Calculated properties

compound, symmetry, system, method, remark, result
Ag1 Sb2 Ti6, P-62m, -, r²SCAN, -, mean Bader basin volume (Ti) 13.3 Å³; mean Bader basin volume (Ag) 26.0 Å³; mean Bader basin volume (Sb) 29.9 Å³
Mo5CrSi2, P-4m2, -, r²SCAN, -, states at the Fermi level per eV per atom of its element (Mo 4d) 0.50; states at the Fermi level per eV per atom of its element (Cr 3d) 0.84; states at the Fermi level per eV per atom of its element (Si 3p) 0.12
VC10N2H8F3, I222, -, r2SCAN+rVV10 and HSE06, -, largest longitudinal e 0.04 C/m²; size of hydrostatic d 0.0 pC/N; largest thickness coupling k2 0.2 %
Cu3 Ni2 Zn3, Pmmm, -, r²SCAN, -, field gradient Vzz (Ni) -1.19 ×10²¹ V/m²; field gradient's asymmetry (Ni) 0.77; quadrupole coupling size (Ni) 4.65 MHz; highest NQR line (Ni) 2.55 MHz
ordered In0.6Al0.4As0.2Sb0.8, R3m, -0.5% biaxial strain in the (0001) plane, GGA-PBEsol, -, volume 30.8 Å³/atom
B3 Ca4 O10 Sm1, Cm, -, r²SCAN, signs depend on the cell's orientation, Pockels coefficient (r42) -1.73 pm/V; Pockels coefficient (r62) -1.27 pm/V; Pockels coefficient (r31) 1.16 pm/V; Pockels coefficient (r33) 1.11 pm/V; Pockels coefficient (r21) -1.10 pm/V; Pockels coefficient (r53) 0.93 pm/V
O8 Sn1 Sr4 Ti1, C2/m, -, rigid-ion Morse (force field), doubtful, volume 14.4 Å³/atom
Co2 N2 Sr1, Ibam, -, r²SCAN, -, volume 15.0 Å³/atom